Simulation summary

We ran r2SCAN with HSE06 band edges on the N<sub>S</sub> defect in sodalite-type Mg<sub>4</sub>P<sub>6</sub>N<sub>12</sub>S and found that its acceptor ionization energy (0/-) is 1.78 eV and its (0/-) level's depth below the conduction band minimum is 4.57 eV. When RuSb2O6 (P42/mnm) (double counting: following, bands: r2scan, kelvin: 600, wavelength: 633) is calculated with r2SCAN+DMFT at 600 K with no U on the anions, paramagnetic, from the conductivity under 0.5 eV, the plasma energy from the DMFT conductivity integrated up to 0.5 eV is 1.55 eV. We ran r²SCAN on Ta<sub>6</sub>Mo<sub>5</sub>Co (#71) and found that its average volume per atom is 16.3 Å3/atom. When Hf<sub>5</sub>ZrIn<sub>6</sub> (#71) is calculated with r²SCAN, the Re(ε) at 633 nm is 4.0 and the Im(ε) at 633 nm is 18. When valence-band holes in chalcopyrite CuBSe<sub>2</sub> is calculated with HSE06+SOC, the maximum S²σ/τ at room temperature is 9.5 ×10¹⁰ W/(m K² s), the maximum S²σ/τ at 600 K is 33 ×10¹⁰ W/(m K² s) and the maximum S²σ/τ at 900 K is 57 ×10¹⁰ W/(m K² s). We ran TPSS on Pb<sub>2</sub>RuTaO<sub>6</sub> (#123) (at 5 gigapascals) and found that its DOS within ~0.2 eV of E<sub>F</sub> is 0.243 states/eV per atom, its spin polarisation of the electronic states near the Fermi level is -70.18 % and its largest local spin magnetic moment μ<sub>spin</sub> is 0.759 μB. We ran r2SCAN shifted to the HSE06 gap on LiBa<sub>2</sub>B<sub>5</sub>O<sub>10</sub> (#11) and found that its direct absorption onset at α = 1 μm⁻¹ is 7.19 eV, its calculated optical absorption onset relative to E<sub>g</sub> is 0.52 eV, its direct absorption onset at α = 10 μm⁻¹ is 8.12 eV, its direct contribution to the absorption coefficient at 589 nm is 0.00 per μm and its ideal PCE at 0.5 μm absorber thickness (direct transitions only) is 0.0 %. When the Eu<sub>Zn</sub> defect in ZnGeAsP (#9) (at the defect's most favorable μ limit) is calculated with r2SCAN with HSE06 band edges (remark: further charges may be stable), the formation energy ΔE<sub>f</sub> with the Fermi level at the center of the bandgap is 2.48 eV.